{"formula": "orthorhombic AuAg", "sg": "Pmma", "xc": "r2SCAN", "unit cell volume (Z = 2) [Å³]": 69.78}
{"formula": "monoclinic AgSbTe", "sg": "C2/m", "xc": "r2SCAN+rVV10", "unit cell volume (Z = 4) [Å³]": 319.6}
{"formula": "rhombohedral Al2Ga3InN6", "sg": "R3", "xc": "PBEsol", "unit cell volume (hexagonal axes) [Å³]": 419.5, "number of atoms in the cell": 36, "volume per atom [Å³]": 11.65}
{"formula": "hexagonal BaB3C3", "sg": "P-62m", "xc": "r2SCAN", "unit cell volume (Z = 1) [Å³]": 98.49}
{"formula": "rhombohedral ordered Si0.3Ge0.7", "sg": "R3m", "xc": "r2SCAN", "unit cell volume (hexagonal axes) [Å³]": 658.0, "number of atoms in the cell": 30}
{"formula": "cubic PbPd2Mn", "sg": "Fm-3m", "xc": "r2SCAN", "unit cell volume [Å³]": 276.3, "number of atoms in the cell": 16}
{"formula": "orthorhombic HfO3", "sg": "Cmcm", "xc": "MACE-MPA-0+D3(BJ) (machine-learned potential)", "unit cell volume (Z = 4) [Å³]": 201.8, "volume per atom [Å³]": 12.62}
{"formula": "tetragonal CrWV2N2", "sg": "P4mm", "xc": "r2SCAN", "unit cell volume (Z = 1) [Å³]": 61.97, "volume per atom [Å³]": 10.33}